{"formula": "Y3InO", "sg": "Pm-3m", "xc": "r2SCAN+rVV10", "cell volume (5 atoms) [Å³]": 107.6}